DFT results

r2SCAN run on Gd3O4 in Pmn21, orthorhombic finished: total spin moment = 0.00 μB/formula unit
r2SCAN run on As2F7HfPr3 in P-3m1, trigonal (remark: 4f moments left out) finished: total spin moment = 0.00 μB/formula unit
PBEsol run on tetragonal perovskite SRO in I4/mcm, tetragonal finished: total spin moment = 1.73 μB/formula unit
r2SCAN+U run on Ba4Co3NbO12 in P1 finished: total spin moment = 0.00 μB/formula unit
r2SCAN+rVV10 run on Hg4TaCl6 in C2/m finished: total spin moment = 0.00 μB/formula unit
r2SCAN run on Mg5O6Sr in C2/m, monoclinic finished: total spin moment = 0.00 μB/formula unit
r2SCAN run on C3Sc2Ti2 in C2/m, monoclinic (remark: the magnetic order is undecided) finished: total spin moment = 0.29 μB/formula unit
r2SCAN+rVV10 run on Bi2NiO6Sn in Cm, monoclinic (remark: not the ground state) finished: total spin moment = 2.0 μB/formula unit
AM05 run on diiron boride in C2/m, monoclinic (remark: another spin order may be lower) finished: total spin moment = 3.86 μB/formula unit
PBEsol run on CaGePt in Pnma, orthorhombic finished: total spin moment = 0.00 μB/formula unit
AM05 run on Mn3CuN in P-4m2 finished: total spin moment = 0.00 μB/formula unit
r2SCAN+rVV10 run on AgCo4Cu in Amm2, orthorhombic (remark: another spin order may be lower) finished: total spin moment = 7.65 μB/formula unit
r2SCAN+U run on Ca2MoO6Y in P21/c, monoclinic finished: total spin moment = 1.0 μB/formula unit
r2SCAN run on Br2Cl4CsMnRb in I-4m2, tetragonal (remark: another spin order may be lower) finished: total spin moment = 3.00 μB/formula unit
HSE06 run on O5Sr3V in I4/mcm, tetragonal (remark: the magnetic order is undecided) finished: total spin moment = 1.00 μB/formula unit
r2SCAN run on Al3Cu5Ga2O10 in R-3m, rhombohedral finished: total spin moment = 0.00 μB/formula unit
r2SCANh run on CsPdSe in P21/c, monoclinic finished: total spin moment = 0.00 μB/formula unit
r2SCAN run on H2Mg3O12Si4 in P-1, triclinic finished: total spin moment = 0.00 μB/formula unit
r2SCAN run on RuSb in Pnma, orthorhombic finished: total spin moment = 0.00 μB/formula unit
PBEsol run on lithium orthothiostannate in Fmm2, orthorhombic finished: total spin moment = 0.00 μB/formula unit
LDA run on HFeO2 in P-1 finished: total spin moment = 0.00 μB/formula unit
r2SCAN run on CrNbP in Pnma, orthorhombic finished: total spin moment = 1.87 μB/formula unit
MN15-L run on AuCr2Ni in P4/mmm, tetragonal finished: total spin moment = 0.23 μB/formula unit
BEEF-vdW run on Zr5VAu2 in P-4m2 (remark: not the ground state) finished: total spin moment = 0.94 μB/formula unit